First-principles data

Formula & Symmetry & System & Method & Remark & Energy of the first plasmon for the polarisation of highest conductivity or averaged over polarisations [eV] \\
\hline
ruthenium osmium beryllium oxide (RuOsBeO) & P3m1 & wavelength: 633, thickness: 10 & r2SCAN, for the best-conducting or the mean polarisation & above a zero of ε1 at 1.32 eV that is too damped to count & 8.89 \\
BaCaTl intermetallic & I4mm & wavelength: 532, thickness: 10 & PBEsol, for the best-conducting or the mean polarisation & - & 9.01 \\
sodium yttrium selenide (NaY$_4$Se$_5$) & R-3m & - & r2SCAN+rVV10, for the best-conducting or the mean polarisation & - & 2.07 \\
Ti$_3$CAs & Cmcm & - & r2SCAN, for the best-conducting or the mean polarisation & above a zero of ε1 at 1.00 eV that is too damped to count & 20.22 \\
Y$_4$PtAg$_3$ intermetallic & Im-3m & wavelength: 633, thickness: 10 & PBEsol, for the best-conducting or the mean polarisation & - & 11.40 \\
Lu$_2$C$_2$IBr & Cm & - & r2SCAN+rVV10, for the best-conducting or the mean polarisation & - & 2.42 \\
magnesium gallium nitride (Mg$_2$GaN) & P6$_3$/mmc & - & r2SCAN+rVV10, for the best-conducting or the mean polarisation & - & 6.31 \\
scandium chloride (ScCl) & R-3m & - & r2SCAN+rVV10, for the best-conducting or the mean polarisation & - & 0.52 \\
indium tantalum sulfide (InTaS$_2$) & P-6m2 & - & r2SCAN+rVV10, for the best-conducting or the mean polarisation & above a zero of ε1 at 1.84 eV that is too damped to count & 19.89 \\
actinium gallium oxide (AcGaO) & R-3m & - & r2SCAN+rVV10, for the best-conducting or the mean polarisation & above a zero of ε1 at 1.15 eV that is too damped to count & 9.62 \\
cesium palladium silicide (CsPd$_2$Si$_2$) & I4/mmm & - & r2SCAN, for the best-conducting or the mean polarisation & above a zero of ε1 at 1.85 eV that is too damped to count & 18.07 \\
nickel boride (Ni$_2$B) & I4/mcm & - & r2SCAN, for the best-conducting or the mean polarisation & - & 9.81 \\